DFT-HSE06 run on amorphous Si3N4, Au on Si's site (remark: this method failed its lab check in oxides; a learned potential made the glass) finished: SD of the (0/-1) level above EV over sites = 0.34 eV, SD of the (-1/-2) level above EV over sites = 0.56 eV, SD of the (-2/-3) level above EV over sites = 0.43 eV, SD of the (-1/-3) level above EV over sites = 0.41 eV
DFT-r2SCAN run on half-Heusler LiCaAs (F-43m), (111) surface (remark: may be polar) finished: surface energy γ = 0.67 J/m²
DFT-r2SCAN run on Ba3AlAs3 (Cmce, No. 64) finished: κL along a at 300 K (BTE, r2SCAN) = 0.98 W m⁻¹ K⁻¹, b-axis lattice thermal conductivity at 300 K from the Boltzmann transport equation with r2SCAN = 1.05 W m⁻¹ K⁻¹, phonon thermal conductivity along the c axis at 300 K from r2SCAN Boltzmann transport calculations = 1.10 W m⁻¹ K⁻¹, phonon mean free path at which the normalized cumulative κL reaches 0.5 (BTE with r2SCAN, T = 300 K) = 31.0 nm, average lattice thermal conductivity κL at 300 K without isotope scattering (Boltzmann transport equation, r2SCAN) = 1.04 W m⁻¹ K⁻¹, four-phonon scattering fraction for heat-carrying modes at 300 K from the Boltzmann transport equation with r2SCAN = 5.5 %
DFT-r2SCAN run on Ti5Rh4Zn (P4/mmm, No. 123) finished: partial DOS of Ti 3d states at EF per eV and Ti atom = 1.32, partial DOS of Rh 4d states at EF per eV and Rh atom = 0.74, partial DOS of Zn 3d states at EF per eV and Zn atom = 0.019
DFT-r2SCAN run on Co5Ge (Cmme, No. 67) finished: ρ = 8.97 g cm⁻³, cohesive energy (E_coh) = 4.56 eV/atom, electronic density of states at the Fermi level N(EF) = 0.75 per eV per atom
DFT-r2SCAN run on lithium niobite (LiNbO2) finished: frequency of the highest polar LO mode = 733 cm⁻¹
HISS run on (001) Co4Ni5 surface (I4/mmm, No. 139), d_slab = 5.2 Å finished: calculated bandgap energy = 0.00 eV
DFT (LDA) run on RbGaC2O6 (R-3, No. 148) finished: average volume per atom = 12.2 Å3/atom
r2SCAN+rVV10 run on (20-1) tin(IV) oxide surface (P2_1/c, No. 14) finished: surface energy γ = 1.82 J/m²
optB86b-vdW run on GdScS3 (Pnma, No. 62) (remark: in its own antiferromagnetic order) finished: net spin moment = 0.00 μB per atom
DFT-r2SCAN run on SrAuZnGe2 (I-4m2, No. 119) finished: ε″ (interband, 3 eV) = 17, ε″ (interband, 5 eV) = 6.4
r2SCAN shifted to the HSE06 gap run on Sr3ZnIrO6 (C2/c, No. 15) finished: lowest photon energy with direct absorption coefficient α_dir ≥ 10 μm⁻¹ = 1.76 eV, photovoltaic efficiency limit of a 0.5 μm film from direct optical transitions = 23.0 %
DFT-r2SCAN run on Zr4AgAu3 (P4mm, No. 99) finished: partial DOS of Zr 4d states at EF per eV and Zr atom = 0.66, partial DOS of Ag 4d states at EF per eV and Ag atom = 0.033, partial DOS of Au 5d states at EF per eV and Au atom = 0.046
DFT-PBEsol run on trisilver phosphate (P-3m1, No. 164), +1% [11-20] uniaxial strain, lateral dimensions fixed finished: lowest ω_opt(Γ) (< 0 if imaginary) = 39.48 cm⁻¹
DFT-r2SCAN run on Cu2AuSiSe4 (I-42m, No. 121) finished: occupied Se 4p band center relative to the Fermi level = -3.68 eV
r2SCAN with HSE06 band edges run on Sb/ZnTe (110) metal-semiconductor junction (remark: this method failed a lab check: a barrier's change between two contacts on one III–V crystal; this method failed a lab check: a barrier's change between two nitrides or other such compounds on Si or Ge) finished: Ec − EF at the interface = 1.22 eV, EF − Ev at the interface = 0.736 eV
DFT-r2SCAN run on Li5MnN4 (Pmmn, No. 59) finished: calculated Eg^dir = 1.19 eV
r2SCAN+rVV10 run on Pbcn W2C(101) on P63/mmc SrCuAs(0001) (remark: this method failed a lab check: work of separation) finished: interface separation energy = 1.96 J/m²
r2SCAN+rVV10 run on TlBaF5 (P2_12_12_1, No. 19) finished: ρ = 7.15 g cm⁻³, energy relative to the most stable decomposition products = 28 meV atom⁻¹, cohesive energy (E_coh) = 4.31 eV/atom
DFT-r2SCAN run on Ba2Pd6ZnSn (C2/m, No. 12) finished: real permittivity ε′ at 633 nm = 2.1, imaginary relative permittivity (2nk) at 633 nm = 19
DFT-r2SCAN run on tetragonal lutetium digermanate finished: me* in the ab plane = 0.46 m0, electron effective mass along [001] = 0.37 m0
DFT-r2SCAN run on Rb3K3HgF8 (R-3m, No. 166) finished: maximum phonon frequency = 340 cm⁻¹, phonon band centre = 155 cm⁻¹, Debye temperature θD from the average phonon frequency = 296 K, largest gap in the vibrational density of states (VDOS) = 22 cm⁻¹, zero-point vibrational energy = 28.7 meV atom⁻¹, cv at 298 K = 0.488 J/g·K
DFT-PBEsol run on CsSbS2 (P2_1/c, No. 14) finished: formation energy from the elements = -0.75 eV/atom
DFT-r2SCAN run on Mn4AuZnN2 (Amm2) finished: principal EFG component Vzz at the Zn site = -5.56 ×10²¹ V/m², EFG asymmetry parameter η at the Zn site = 0.07, abs(CQ) for Zn = 16.4 MHz, highest ν_NQR(Zn) = 4.92 MHz, principal EFG component Vzz at the N site = 1.22 ×10²¹ V/m²
r2SCAN+rVV10 run on Cs4CrS4 (P42/nmc) finished: mean net atomic charge of Cs from Bader analysis = 0.79 e, mean net atomic charge of Cr from Bader analysis = 1.38 e, mean net atomic charge of S from Bader analysis = -1.14 e
r2SCAN+rVV10 run on KNaPt(CN)4·3H2O (Cc, No. 9) finished: stiffness coefficient c44 = 7.2 GPa, stiffness coefficient c55 = 13.0 GPa, stiffness coefficient c66 = 8.7 GPa, stiffness coefficient c15 = 11.2 GPa, stiffness coefficient c25 = 3.8 GPa, stiffness coefficient c35 = 0.5 GPa
DFT-r2SCAN run on La2CuSiN (P2_1/m, No. 11) finished: ε″ (interband, 3 eV) = 9.4, ε″ (interband, 5 eV) = 7.9
DFT-r2SCAN run on Ca2Ag7Al12 (P-6, No. 174) finished: mean net atomic charge of Ca from Bader analysis = 1.40 e, mean net atomic charge of Ag from Bader analysis = -2.14 e, mean net atomic charge of Al from Bader analysis = 1.01 e
MACE-MPA-0 (machine-learned potential) run on LiIrSe2 (R-3m, No. 166) finished: lowest ω_opt(Γ) (< 0 if imaginary) = 121.7 cm⁻¹
DFT-r2SCAN run on Ba2Au3Ge (Pmm2, No. 25) finished: λ_dip (reflectance) = 520 nm, R at the reflectance dip = 40 %
DFT (LDA) run on YRh7 (Fm-3m), neutral Y vacancy, 32-atom cell, Y-rich (remark: doubtful: it includes the strain energy of another functional's geometry) finished: energy of formation = 4.44 eV
DFT-r2SCAN run on EuTmCuS3 (Cmcm, No. 63) finished: number of 3p electrons per sulfur atom in filled states = 4.7, occupied S 3p band centre relative to the VBM = -4.39 eV